Simulation summary

Task: estimate the PBEsol result for Mg1 Sc2 Se2 Te2 (P1).
Answer: average volume per atom 31.8 A^3/atom

Q: What does r2SCAN give for Co1 Ge1 Ta1 (F-43m)?
A: The average volume per atom is 15.1 A^3/atom.

Task: estimate the vdW-DF-cx result for C1 Ca2 (Fm-3m).
Answer: average volume per atom 20.2 A^3/atom

Task: estimate the optB88-vdW result for In2SnSe4 (C2/m).
Answer: average volume per atom 28.7 A^3/atom

Q: What does PBEsol give for Zn2MoO4 (C2/c) (+2.4% uniaxial strain along [010])?
A: The average volume per atom is 13.3 A^3/atom.

Task: estimate the revTPSS result for Br6 K3 Sb1 (Fm-3m).
Answer: average volume per atom 41.4 A^3/atom

Q: What does r2SCAN give for Ba3 Lu2 O6 (I4/mmm)?
A: The average volume per atom is 18.0 A^3/atom.

Q: What does PBEsol give for As4 La2 Mn1 Ru3 (P-4m2)?
A: The average volume per atom is 18.1 A^3/atom.

Q: What does SevenNet-0 (machine-learned potential) give for LaYMo2N6 (Amm2) (-1.5% biaxial strain in the (010) plane)?
A: The average volume per atom is 14.4 A^3/atom.

Task: estimate the r2SCAN result for Mg1 Mn1 Pd6 (P4/mmm).
Answer: average volume per atom 15.0 A^3/atom

Task: estimate the MACE-MPA-0 (machine-learned potential) result for KLiZn3O4 (Cm).
Answer: average volume per atom 13.0 A^3/atom

Task: estimate the PBEsol result for La4 O9 Sc2 (P3m1).
Answer: average volume per atom 14.3 A^3/atom

Task: estimate the r2SCAN result for B4 Mg1 Sc1 (Immm).
Answer: average volume per atom 9.8 A^3/atom

Task: estimate the PBEsol result for RhAsSe (P213).
Answer: average volume per atom 17.3 A^3/atom

Task: estimate the EAM (force field) result for Mg4Al (Immm).
Answer: average volume per atom 21.5 A^3/atom

Task: estimate the BEEF-vdW result for Mg1 N1 O1 Y1 (Pmc2_1).
Answer: average volume per atom 14.8 A^3/atom